DFT results

According to r2SCAN+rVV10, Cl8 Na2 Sr3 (space group C2/m) has an electron effective mass at 14° from the c axis of 0.43 m₀, a m$_e$* along b of 0.44 m₀ and a m$_n$* at 14° to the bc-plane normal of 0.50 m₀.
At the r2SCAN+rVV10 level, C8H24N4O20P4 (space group P-1) shows an electron m* at 18° relative to [111] of 11 m₀ and a m$_e$* at 8° from b of 15 m₀.
According to r2SCAN+rVV10, Br6 Cs2 Pb1 Sr1 (space group P4/mmm) has an effective mass of electrons in the (001) plane of 0.20 m₀ and an electron effective mass along [001] of 16 m₀.
According to r2SCAN+rVV10, Ag1 As2 Cs5 (space group R-3m) has an effective mass of electrons in the (001) plane of 0.62 m₀ and an electron effective mass along [001] of 0.42 m₀.